## NbSi (P2$_{1}$2$_{1}$2$_{1}$)
DFT (r2SCAN) results
mean Bader basin volume (Nb): 14.9 Å³
mean Bader basin volume (Si): 16.6 Å³

## Np$_{3}$Cs$_{4}$O$_{10}$ (I4/mmm)
r2SCAN+U results
mean Bader basin volume (Cs): 31.3 Å³
mean Bader basin volume (Np): 15.1 Å³
mean Bader basin volume (O): 14.5 Å³

## MnNa$_{6}$F$_{12}$ (P$\bar{1}$)
r2SCAN+U results
mean Bader basin volume (Na): 8.3 Å³
mean Bader basin volume (Mn): 6.2 Å³
mean Bader basin volume (F): 16.0 Å³

## In$_{2}$PdBa$_{8}$ (C2/m)
DFT (r2SCAN) results
mean Bader basin volume (Ba): 38.9 Å³
mean Bader basin volume (Pd): 51.3 Å³
mean Bader basin volume (In): 63.0 Å³

## CuRhCoV (F$\bar{4}$3m)
DFT (r2SCAN) results
mean Bader basin volume (V): 9.4 Å³
mean Bader basin volume (Co): 12.1 Å³
mean Bader basin volume (Rh): 16.5 Å³
mean Bader basin volume (Cu): 11.0 Å³

## ZnCuYCa (P4mm)
DFT (r2SCAN) results
mean Bader basin volume (Ca): 15.4 Å³
mean Bader basin volume (Y): 17.0 Å³
mean Bader basin volume (Cu): 28.2 Å³
mean Bader basin volume (Zn): 29.4 Å³

## Tm$_{4}$Si$_{2}$O$_{7}$S$_{3}$ (I4$_{1}$/amd)
DFT (r2SCAN) results
mean Bader basin volume (Tm): 12.9 Å³
mean Bader basin volume (Si): 2.7 Å³
mean Bader basin volume (O): 12.7 Å³
mean Bader basin volume (S): 25.5 Å³

## NiCr$_{3}$P$_{2}$ (Pmc2$_{1}$)
DFT (r2SCAN) results
mean Bader basin volume (Cr): 10.2 Å³
mean Bader basin volume (Ni): 11.1 Å³
mean Bader basin volume (P): 15.9 Å³

## Fe$_{3}$MnZr$_{4}$ (P4/mmm)
DFT (r2SCAN) results
mean Bader basin volume (Zr): 15.3 Å³
mean Bader basin volume (Mn): 19.8 Å³
mean Bader basin volume (Fe): 18.6 Å³

## Ba2RhRuO6 (C2/m)
DFT (r2SCAN) results
mean Bader basin volume (Ba): 21.9 Å³
mean Bader basin volume (Rh): 11.2 Å³
mean Bader basin volume (Ru): 9.9 Å³
mean Bader basin volume (O): 12.1 Å³

## NbNaRb$_{2}$Te$_{4}$ (I$\bar{4}$2m)
r2SCAN+rVV10 results
mean Bader basin volume (Rb): 28.9 Å³
mean Bader basin volume (Na): 11.3 Å³
mean Bader basin volume (Nb): 18.2 Å³
mean Bader basin volume (Te): 53.3 Å³

## In$_{4}$IrRh$_{3}$ (P4/mmm)
DFT (r2SCAN) results
mean Bader basin volume (Rh): 17.9 Å³
mean Bader basin volume (Ir): 20.1 Å³
mean Bader basin volume (In): 14.6 Å³

## AgYbFr$_{2}$Br$_{6}$ (Fm$\bar{3}$m)
r2SCAN+rVV10 results
mean Bader basin volume (Fr): 43.0 Å³
mean Bader basin volume (Ag): 18.9 Å³
mean Bader basin volume (Yb): 14.7 Å³
mean Bader basin volume (Br): 37.3 Å³

## NiCrO4 (Cmcm)
r2SCAN+U results
mean Bader basin volume (Ni): 8.6 Å³
mean Bader basin volume (Cr): 7.1 Å³
mean Bader basin volume (O): 13.4 Å³

## AgPd$_{3}$Sr$_{2}$Ge$_{4}$ (P$\bar{4}$m2)
DFT (r2SCAN) results
mean Bader basin volume (Sr): 18.3 Å³
mean Bader basin volume (Pd): 21.9 Å³
mean Bader basin volume (Ag): 20.5 Å³
mean Bader basin volume (Ge): 19.7 Å³

## NbAcNaN$_{3}$ (C2/c)
DFT (r2SCAN) results
mean Bader basin volume (Na): 7.6 Å³
mean Bader basin volume (Ac): 23.0 Å³
mean Bader basin volume (Nb): 11.1 Å³
mean Bader basin volume (N): 16.3 Å³

## ScRu2Ga (P4/mmm)
DFT (r2SCAN) results
mean Bader basin volume (Sc): 9.7 Å³
mean Bader basin volume (Ru): 19.1 Å³
mean Bader basin volume (Ga): 11.9 Å³

## V2MoRh (P4/mmm)
DFT (r2SCAN) results
mean Bader basin volume (V): 10.1 Å³
mean Bader basin volume (Mo): 17.0 Å³
mean Bader basin volume (Rh): 18.5 Å³

## Zr3Pd12In (P4/mmm)
DFT (r2SCAN) results
mean Bader basin volume (Zr): 12.4 Å³
mean Bader basin volume (Pd): 17.0 Å³
mean Bader basin volume (In): 14.9 Å³

## UTlOBr$_{4}$ (C2/m)
r2SCAN+rVV10 results
mean Bader basin volume (Tl): 30.4 Å³
mean Bader basin volume (U): 17.6 Å³
mean Bader basin volume (O): 15.8 Å³
mean Bader basin volume (Br): 36.2 Å³

## TiTaFe4 (F-43m)
DFT (r2SCAN) results
mean Bader basin volume (Ti): 10.2 Å³
mean Bader basin volume (Ta): 16.1 Å³
mean Bader basin volume (Fe): 13.3 Å³

## CdLiKSe$_{2}$ (P3m1)
r2SCAN+rVV10 results
mean Bader basin volume (K): 21.2 Å³
mean Bader basin volume (Li): 3.9 Å³
mean Bader basin volume (Cd): 22.2 Å³
mean Bader basin volume (Se): 40.6 Å³

## Pd5AlGe (P4/mmm)
DFT (r2SCAN) results
mean Bader basin volume (Pd): 17.4 Å³
mean Bader basin volume (Al): 7.4 Å³
mean Bader basin volume (Ge): 12.7 Å³

## InTiRh$_{2}$ (Fm$\bar{3}$m)
DFT (r2SCAN) results
mean Bader basin volume (Rh): 18.7 Å³
mean Bader basin volume (Ti): 9.7 Å³
mean Bader basin volume (In): 14.9 Å³